formula	symmetry	theory	remark	ratio of bulk modulus to shear modulus	v_l [km/s]	transverse sound velocity [km/s]	Debye sound velocity v_D [km/s]	Debye temperature [K]	amorphous limit of the lattice thermal conductivity [W/mK]
Sc2PdSi	P21/m	r²SCAN	metallic, and in good metals electrons carry most of the heat	1.95	5.91	3.27	3.64	407	0.98